Simulation summary

Task: estimate the Boltzmann equation in the hybrid HSE06, with Hg's mass set to 24 result for Lu2HgO4 (C2/m, no. 12) (temperature: 300, grain: 20, mass of: Hg, mass: 24.0).
Answer: relative coherence contribution to the lattice thermal conductivity at 300 K (BTE, HSE06, mass of one element modified) 11.10 %, four-phonon scattering fraction for heat-carrying phonons at 300 K (BTE, HSE06, one element's mass changed) 19.3 %, 50% heat accumulation mean free path Λ50 at 300 K from the Boltzmann transport equation (HSE06, mass substitution on one element) 28.8 nm, κL along a at 300 K (HSE06 BTE, one element's mass changed) 3.37 W/m·K, κph,b (300 K, HSE06 BTE, modified mass for one atomic species) 3.86 W/m·K and κ_lat,c (300 K, BTE, HSE06, mass substitution on one element) 3.27 W/m·K